Ba2Sb2Se5 [P-3m1]; r2SCAN+rVV10; net spin moment: 0.0 μB/atom
ZnSrPH [P3m1]; r2SCAN meta-GGA; net spin moment: 0.0 μB/atom
CuLi₃Br₃Cl [P3m1]; r2SCAN+rVV10; net spin moment: 0.0 μB/atom
trigonal potassium fluorogermanate; r2SCAN+rVV10; net spin moment: 0.0 μB/atom
Pt₃CoO₄ [C2/c]; r2SCAN+U; net spin moment: 0.0 μB/atom
ZrV2O7 [Pnnm]; r2SCAN meta-GGA; net spin moment: 0.0 μB/atom
PtTl₂S₂ [P31m]; r2SCAN+rVV10; net spin moment: 0.0 μB/atom
dilithium telluride [P6₃/mmc]; r2SCAN+D4; net spin moment: 0.0 μB/atom
Ba2Fe3O6Te [P42/mmc]; r2SCAN meta-GGA (remark: the magnetic order is undecided); net spin moment: 0.0 μB/atom
BiBS₃ [P6₃]; r2SCAN+rVV10; net spin moment: 0.0 μB/atom
MgNa₂F₄ [C2/m]; rev-vdW-DF2; net spin moment: 0.0 μB/atom
Sr₂BaAs₂ [Pnma]; r2SCAN meta-GGA; net spin moment: 0.0 μB/atom
RhVO4 [I41md]; r2SCAN+rVV10; net spin moment: 0.0 μB/atom
Cu₇Bi₂S₇ [R3m]; r2SCAN meta-GGA; net spin moment: 0.0 μB/atom
GaRh₃ [Pmmn]; DFT (PBE); net spin moment: 0.0 μB/atom
KCaPt2P2 [Imm2]; r2SCAN meta-GGA; net spin moment: 0.0 μB/atom